{"compound": "KLaIn2Br6", "space_group": "R3", "method": "r2SCAN+rVV10", "Bader partial charge averaged over K sites [e]": 0.85, "Bader partial charge averaged over La sites [e]": 2.01, "Bader partial charge averaged over In sites [e]": 0.74, "Bader partial charge averaged over Br sites [e]": -0.72}
{"compound": "BaGd2CuO5", "space_group": "Pnma", "method": "r2SCANh", "theoretical band gap [eV]": 2.93}
{"compound": "α-PbO2-type germanium(IV) oxide", "space_group": "No. 60", "method": "GW (G₀W₀@r2SCAN)", "theoretical lowest direct bandgap [eV]": 4.61, "renormalisation factor Z at the valence-band maximum": 0.79, "QP weight at the CBM": 0.84, "theoretical SOC-corrected band gap [eV]": 4.61, "theoretical direct band gap with SOC [eV]": 4.61, "measured": "GeO2 (rutile, P42/mnm): band gap = 4.68 eV"}
{"compound": "InMg₃Sr₄", "space_group": "No. 123", "method": "r2SCAN", "formation energy [eV per atom]": -0.18}
{"compound": "Pt₂Ge", "space_group": "No. 62", "method": "r2SCAN", "d_NN(Pt–Ge) [Å]": 2.44}
{"compound": "Pb₃La₅S", "space_group": "No. 193", "method": "r2SCAN", "average Bader volume per La atom [Å³]": 25.9, "average Bader volume per Pb atom [Å³]": 44.7, "average Bader volume per S atom [Å³]": 26.0}
{"compound": "ordered AlSb₀.₅As₀.₅", "space_group": "No. 115", "method": "HSEsol, of the electrons alone, at long wavelengths", "birefringence Δn": 0.030, "n": 3.042}
{"compound": "C₉H₉BrO", "space_group": "No. 14", "method": "r2SCAN+rVV10", "EFG tensor eigenvalue V_zz for O [×10²¹ V/m²]": -16.0, "O quadrupolar asymmetry parameter η_Q": 0.93, "O quadrupolar coupling magnitude [MHz]": 9.88, "max. NQR freq. (O) [MHz]": 2.64, "EFG tensor eigenvalue V_zz for Br [×10²¹ V/m²]": 68.9, "Br quadrupolar asymmetry parameter η_Q": 0.04}
{"compound": "antimonic oxide", "space_group": "No. 15", "method": "HSE06", "formation energy [eV per atom]": -1.24, "measured": "formation enthalpy = -230 kcal/mol, or -1.425 eV/atom (291 K)"}
{"compound": "ZrSe3", "space_group": "P21/m", "method": "B3LYP", "remark": "it relaxed far from the starting structure", "formation energy [eV per atom]": -1.20}
{"compound": "In₂ScLaN₄", "space_group": "No. 65", "method": "WC", "D(E) averaged from about 0.2 eV below to about 0.2 eV above E_F [states/eV per atom]": 0.086}
{"compound": "Sn2SeS3", "space_group": "Cm", "system": "holes", "method": "r2SCAN+SOC", "remark": "The undoped crystal's own electrons and holes change the coefficient by 10 μV/K or more up to 10¹⁸ per cm³ at 900 K, and the second set's often at heavier doping and lower temperature too. Those values hang on the gap, and on giving electrons and holes the same relaxation time. r2SCAN usually makes a gap too narrow. HSE06 gives these bands a gap of 1.79 eV", "thermopower at 300 K for a doping level of 1e+18 cm⁻³ [μV K⁻¹]": 636, "thermopower at 300 K for a doping level of 1e+19 cm⁻³ [μV K⁻¹]": 438, "thermopower at 300 K for a doping level of 1e+20 cm⁻³ [μV K⁻¹]": 243, "thermopower at 300 K for a doping level of 1e+21 cm⁻³ [μV K⁻¹]": 81}
{"compound": "MoN₂F₄", "space_group": "No. 2", "method": "r2SCAN+U+rVV10", "magnetic moment per atom [Bohr magnetons per atom]": 0.00}
{"compound": "AlY₃O₆", "space_group": "No. 148", "method": "HSE06", "theoretical band gap [eV]": 6.37}
{"compound": "Pu₂KBr₆", "space_group": "No. 162", "method": "r2SCAN+rVV10", "magnetic polarization J [T]": 0.38}
{"compound": "ordered W₀.₂₅Mo₀.₇₅Se₂", "space_group": "No. 187", "system": "niobium incorporated on the tungsten sublattice", "method": "a hydrogen-like model (on r2SCAN+rVV10's band mass)", "remark": "a hydrogen-like estimate", "acceptor ionisation energy (E_A − E_V) [eV]": 0.09, "depth ΔE of the deepest defect level from the closer of E_c and E_v [eV]": 0.09}
{"compound": "PtRhMn₂", "space_group": "No. 139", "method": "r2SCAN", "V/N [Å^3/atom]": 14.2}
{"compound": "V₄CdO₉", "space_group": "No. 85", "method": "r2SCAN+U", "theoretical band gap [eV]": 2.02}
{"compound": "junction between Ga₀.₈₁₂₅Al₀.₁₈₇₅N and Ga₀.₀₆₂₅Al₀.₉₃₇₅N grown on AlN(0001)", "method": "HSE06+SOC", "CBO (Ga0.0625Al0.9375N relative to Ga0.8125Al0.1875N) [eV]": 1.072, "theoretical bandgap of Ga0.8125Al0.1875N [eV]": 3.693, "theoretical bandgap of Ga0.0625Al0.9375N [eV]": 5.474}
{"compound": "ZrVZn4", "space_group": "F-43m", "method": "r2SCAN", "EFG tensor eigenvalue V_zz for Zr [×10²¹ V/m²]": 0.00, "EFG tensor eigenvalue V_zz for V [×10²¹ V/m²]": 0.00, "EFG tensor eigenvalue V_zz for Zn [×10²¹ V/m²]": 0.93, "Zn quadrupolar asymmetry parameter η_Q": 0.00, "Zn quadrupolar coupling magnitude [MHz]": 2.75, "max. NQR freq. (Zn) [MHz]": 0.824}
{"compound": "SnAuCa₂", "space_group": "No. 123", "method": "r2SCAN", "d_NN(Ca–Au) [Å]": 3.12, "d_NN(Ca–Sn) [Å]": 3.35}
{"compound": "Ga₄In₉Y₁₁", "space_group": "No. 65", "method": "r2SCAN", "V/N [Å^3/atom]": 25.1}
{"compound": "ordered Bi₂Se₁.₅S₁.₅", "space_group": "No. 26", "method": "AMSET without the carriers' screening of phonons (r2SCAN's bands fitted to HSE06's, with spin-orbit coupling)", "μ_n at 300 K from AMSET [cm²/Vs]": 24, "maximum n-type power factor at 300 K (AMSET) [μW/(cm K²)]": 4.4, "n-type Seebeck coefficient S (10¹⁹ cm⁻³, 300 K, AMSET) [μV K⁻¹]": -286, "zT_max (n-type, 300 K, assumed κ_lat)": 0.12, "AMSET electron mobility along the second-best axis at 300 K [cm²/Vs]": 23, "intrinsic electron–polar-phonon scattering rate at 300 K [per ps]": 117.3}
{"compound": "GeVI₄", "space_group": "No. 12", "method": "r2SCAN+U+rVV10", "hole effective mass parallel to the layers [m₀]": 1.7, "m_dh* [m₀]": 1.7, "effective DOS N_v (T = 300 K) [per cm³]": 5.4e+19, "E(VB) − E(VB−1) in the spin channel of the valence-band maximum [eV]": 0.50, "absolute energy difference between the majority- and minority-spin VBMs [eV]": 0.39}
{"compound": "Sc2Pd4CuSn", "space_group": "R-3m", "method": "r2SCAN", "interband imaginary permittivity ε″ at 0.5 eV": 66, "interband imaginary permittivity ε″ at 0.75 eV": 39, "interband imaginary permittivity ε″ at 1 eV": 35, "interband imaginary permittivity ε″ at 1.25 eV": 24, "interband imaginary permittivity ε″ at 1.5 eV": 16, "interband imaginary permittivity ε″ at 2 eV": 8.4}
{"compound": "NbMnBa₂O₆", "space_group": "No. 139", "method": "HSE06", "theoretical lowest direct bandgap [eV]": 2.82}
{"compound": "Pb₅Sn₃O₁₂", "space_group": "No. 1", "method": "r2SCAN", "highest zone-center phonon frequency of the computed cell [cm-1]": 624.6, "alloy formation enthalpy from the P21/c parent compounds Pb₂O₃ and Sn₂O₃ [meV per atom]": -74.20}
{"compound": "rock-salt magnesium selenide", "space_group": "No. 225", "method": "r2SCAN", "clamped-ion dielectric permittivity ε(∞)": 5.76, "lattice contribution to the static dielectric constant": 11.4, "n": 2.40, "birefringence Δn": 0.000, "below-gap reflectance": 0.169, "electronic polarizability volume [Å³ per formula unit]": 6.00, "measured": "electronic permittivity = 5.9 (rock salt), refractive index = 2.44 (rock salt, at 589 nm)"}
{"compound": "Mo₃TaSe₆Te₂", "space_group": "No. 8", "system": "uniaxial [100] strain of +1%", "method": "HSE06+D3(BJ)", "D(E) averaged from about 0.4 eV below to about 0.4 eV above E_F [states/eV per atom]": 0.304}
{"compound": "AlIn5Ga6O18", "space_group": "P1", "method": "HSE06", "median of the optical transition energies [eV]": 10.88}
{"compound": "InY₃Na₄O₈", "space_group": "No. 166", "method": "r2SCAN", "formation energy relative to the convex hull [meV per atom]": 30, "E_coh per atom [eV per atom]": 5.34, "density [g/cm³]": 4.65}
{"compound": "amorphous B0.6Y0.4O0.91N0.39 on 4H-SiC", "method": "r2SCAN", "remark": "a learned potential made the glass", "ρ (insulator) [g/cm³]": 3.642, "high-frequency dielectric constant of the insulator": 3.391}